Simulation summary

According to r²SCAN, monoclinic Sc$_6$BS$_5$ (C2/m, No. 12) has a C$_{46}$ of 15.7 GPa.
According to HSE, CdHgZn2Te4 (Pmm2) (Pm order with 62% unlike pairs) has a crystallographic density D$_x$ of 6.179 g/cm^3 and an average distance from each atom to its closest neighbor of 2.716 Å.